Simulation summary

Task: estimate the DFT (r2SCAN) result for Pd3GeO8 in R-3m (temperature: 300).
Answer: lattice thermal conductivity along c at 300 K by the Boltzmann equation in r2SCAN 55.52 W/(m K) and rise in the lattice thermal conductivity in r2SCAN at 300 K with one isotope of each element 7.3 %

Q: What does DFT (r2SCAN) give for cubic Ag1 Ba4 Hf4 K3 O24 Ta4 in P-43m (temperature: 300)?
A: The lattice thermal conductivity along c at 300 K by the Boltzmann equation in r2SCAN is 5.38 W/(m K).

Task: estimate the DFT (r2SCAN) result for orthorhombic B1 C14 N1 Si16 in Pmm2 (temperature: 300, grain: 20).
Answer: lattice thermal conductivity along c at 300 K by the Boltzmann equation in r2SCAN 270.56 W/(m K)

Q: What does DFT (r2SCAN) give for monoclinic As5 Ca1 Co4 Ge1 Na1 Ti2 W2 in Pm (temperature: 300)?
A: The lattice thermal conductivity along c at 300 K by the Boltzmann equation in r2SCAN is 2.38 W/(m K).